Crystal  Space group  Case  Theory  Atomic volume [A^3/atom]
SrRh2P2  P3221  -  r²SCAN  18.5
cubic Mn4FeRu3Ni4Sn4  P-43m  -  MACE-MPA-0 (machine-learned potential)  14.5
monoclinic Ag2SnTe3  Cc  -  r²SCAN  33.6
monoclinic LaAlSeS  Pm  biaxially strained by -1.6% in the (001) plane  DFT-LDA  22.1